| Crystal | Space group | Case | Theory | Remark | Result |
|---|---|---|---|---|---|
| CaPdO3 | No. 12 | - | PBEsol0 | - | computed Eg 3.74 eV |
| CaO(100) (Fm-3m) on InOF(011) (Fddd) | - | - | r2SCAN+rVV10 with HSE06 band edges | - | barrier height for holes going from CaO to InOF 1.44 eV; barrier height for electrons going from InOF to CaO 3.61 eV |
| Ta2MoFe | P4/mmm | - | DFT (PBEsol) | - | lattice parameter a 3.132 Å; lattice parameter c 6.170 Å; mass per unit volume 14.09 g/cm3; mean nearest-neighbour (NN) spacing 2.687 Å; average nearest-neighbor distance around Mo (CN = 8) 2.725 Å |
| ZnAl6 | Cmcm | - | DFT (r2SCAN) | - | average Bader volume per Zn atom 21.1 Å^3; average Bader volume per Al atom 15.7 Å^3 |
| Pb3SbF9 | P4/nmm | - | r2SCAN+rVV10 | - | εs 31.7 |
| TmRu4B4 | No. 142 | - | DFT (r2SCAN) | - | atomic volume 11.4 Å^3/atom |
| BaYPdSe3 | No. 11 | - | r2SCAN+rVV10 | - | imaginary part of the interband dielectric function at 3 eV 5.3; imaginary part of the interband dielectric function at 5 eV 7.4 |
| ordered Cu3Ta0.5Nb0.5Se4 | No. 216 | Se monovacancy (V_Se), 16e (0.62, 0.62, 0.62), under optimal growth conditions for forming this defect | r2SCAN with HSE06 band edges | - | defect formation energy E^f for a mid-gap Fermi level 3.13 eV |
| Ba3In2O6 | No. 139 | Ba monovacancy (V_Ba), at (0, 0, 0.18) on a 4e lattice site | r2SCAN with HSE06 band edges | further charges may be stable | trap level Et − Ev (-2/-1) 0.60 eV; trap depth Ec − Et (-2/-1) 1.49 eV |
| (100) CrB-type YGe surface | - | thickness t = 6.4 Å | optPBE-vdW | - | E_vac − EF 3.97 eV |
| TlPb2LaSe4 | No. 10 | - | r2SCAN+rVV10 | - | energy separation between the two highest valence bands 1.38 eV |
| BaSr2O3 | No. 164 | - | hybrid DFT (HSE06) | - | computed Eg 4.13 eV |